DFT results

TaZrSb (Pnma) by r2SCAN → unit cell volume 249.7 Å³, number of formula units Z 4